Computed values

[r2SCAN] Sr2AgFe2N3 (C2/c): elastic tensor component C44 = 45.3 GPa, elastic tensor component C55 = 55.6 GPa, elastic tensor component C66 = 44.7 GPa, elastic tensor component C15 = -0.8 GPa, elastic tensor component C25 = 5.3 GPa, elastic tensor component C35 = -3.5 GPa
[r2SCAN] Ag4NiZn3 (P4/mmm): volume = 15.0 A^3/atom